Calculations on V₃WSe₈ (Cm) with r2SCAN+rVV10 yield a bulk elastic modulus of 45 GPa.
Calculations on Y3Mg4S8 (C2/m) with r2SCAN yield a T_vis of a 10 nm film of 92 %, a width of the energy range where the principal components of Re ε differ in sign of 0.48 eV and an avg. Im ε_inter for λ from 800 to 2500 nm of 0.31.
With r2SCAN, we obtain for PbCrIO6 (P312) a number of electrons in occupied 5p states per I atom of 1.5, a centroid of the occupied I 5p PDOS (E_VBM = 0) of -7.31 eV, a number of electrons in occupied 2p states per O atom of 4.9 and a centroid of the occupied O 2p PDOS (E_VBM = 0) of -3.71 eV.
With r2SCAN, we obtain for a neutral germanium vacancy in ZrPdGe (Pnma) (germanium-rich environment) an unrelaxed defect formation energy of 3.60 eV and a change in total magnetization of 0.0 μB.
With r2SCAN+rVV10, we obtain for Rb₂LiTaSe₄ (Fddd) a principal EFG component Vzz at the Rb site of 1.67 ×10²¹ V/m², a Rb quadrupolar asymmetry parameter ηQ of 0.30, a magnitude of the Rb quadrupole coupling constant of 5.39 MHz, a highest ν_NQR(Rb) of 2.74 MHz, a principal EFG component Vzz at the Li site of -0.046 ×10²¹ V/m² and a Li quadrupolar asymmetry parameter ηQ of 0.41.
With r2SCAN, we obtain for RhPt (Pmmn) an avg. Im ε_inter for λ from 800 to 2500 nm of 74.
With r2SCAN+rVV10, we obtain for La₃TiSb₅(101̄1) surface (P6₃/mcm) (half a plane of TiSb₂ termination above La) a perpendicular relaxation of the outermost antimony atoms away from the slab's central plane of 0.07 Å and a perpendicular relaxation of the outermost titanium atoms away from the slab's central plane of -0.32 Å.
With HSE06, we obtain for AuClF (P1̄) a calculated min. direct gap of 2.39 eV, a calculated Eg^SOC of 2.12 eV and a calculated smallest direct gap including spin–orbit coupling (SOC) of 2.38 eV.
With r2SCAN+rVV10, we obtain for BiInSeS₂ (P2₁/m) a Pugh's ductility index (B/G) of 1.80, a longitudinal wave speed cL of 3.25 km s⁻¹, a shear wave velocity of 1.84 km s⁻¹, a vm of 2.05 km s⁻¹, a Debye temperature θD of 205 K and a minimum lattice contribution to the thermal conductivity of 0.44 W/(m·K).
With r2SCAN, we obtain for LaAu(CO₃)₂ (C2/c) a Fröhlich coupling constant α for electrons of 4.61, an electron polaron binding energy Ep of 209 meV, a hole Fröhlich coupling constant of 12.0 and an average longitudinal optical (LO) phonon energy of 43 meV.
Calculations on elpasolite Cs2NaYBr6 (Fm-3m) with r2SCAN+rVV10 yield a number of electrons in occupied 5p states per Cs atom of 6.0, a centroid of the occupied Cs 5p PDOS (E_VBM = 0) of -6.56 eV, a number of electrons in occupied 4d states per Y atom of 1.7, a number of electrons in occupied 4p states per Br atom of 5.6 and a centroid of the occupied Br 4p PDOS (E_VBM = 0) of -1.11 eV.
With r2SCAN + spin-orbit coupling, we obtain for YNi₄Au (F4̄3m) a local orbital moment on Ni for spin quantisation along the a axis of 0.033 μB.
With r2SCAN, we obtain for MnFeB₂ (Pmc2₁) a Mn local moment of 2.45 μB and a Fe local moment of 2.05 μB.
With r2SCAN+rVV10, we obtain for Bi₂Ni₂S₅ (C2/m) a maximum local magnetic moment of 1.34 μB and a magnetization of 0.00 T.
Calculations on Ag2HgSiS4 (Pmn21) with r2SCAN + spin-orbit coupling (remark: The undoped crystal's own electrons and holes change the coefficient by 10 μV/K or more up to 10¹⁸ per cm³ at 900 K, and the second set's often at heavier doping and lower temperature too. Those values hang on the gap, and on giving electrons and holes the same relaxation time. r2SCAN usually makes a gap too narrow. HSE06 gives these bands a gap of 1.65 eV) yield an intrinsic σ/τ at 600 K of 0.00045 ×10¹⁸ per Ω m s and an intrinsic σ/τ at 900 K of 0.017 ×10¹⁸ per Ω m s.
Calculations on In3GaN3Sb (R3m) with MACE-MPA-0 (machine-learned potential) (remark: without LO-TO splitting) yield a top zone-centre optical mode of 535 cm⁻¹.